crystal & symmetry & method & remark & result & observed \\
\hline
Ba5 N5 V1 & C2/m & HSE & - & computed smallest direct band-gap energy E$_g$,dir 0.46 eV & - \\
B1 Gd3 O3 S3 & P-1 & HSE & - & computed smallest direct band-gap energy E$_g$,dir 2.43 eV & - \\
O6 Sr2 Ta1 Ti1 & P-1 & r²SCAN+U & - & computed smallest direct band-gap energy E$_g$,dir 0.80 eV; computed E$_{gap}$ with SO coupling 0.57 eV & - \\
B2 Cr1 Ga1 O6 & R-3 & HSE & - & computed smallest direct band-gap energy E$_g$,dir 5.09 eV & - \\
O9 Sr3 Ti2 Zr1 & P-3m1 & r²SCAN & - & computed smallest direct band-gap energy E$_g$,dir 2.84 eV & - \\
C$_2$H$_{12}$Cl$_4$N$_6$Zn & P-1 & HSE & - & computed smallest direct band-gap energy E$_g$,dir 6.34 eV; computed E$_{gap}$ with SO coupling 6.34 eV & - \\
O3 W1 & P-42$_1$c & HSE & - & computed smallest direct band-gap energy E$_g$,dir 2.86 eV; computed E$_{gap}$ with SO coupling 2.79 eV & O3 W1 (P21/c): smallest direct gap 3.5 eV (direct optical gap, photoelectrochemical), band gap 2.76 eV \\
Nd1 Se4 Tb1 Tl2 & P2/m & HSE & 4f levels left out & computed smallest direct band-gap energy E$_g$,dir 1.74 eV; computed E$_{gap}$ with SO coupling 1.55 eV; computed minimum direct band gap with spin-orbit coupling 1.70 eV & - \\